1. CeCu₅Sn (space group Pnma): r²SCAN unit-cell volume 441.3 Å³, number of formula units Z 4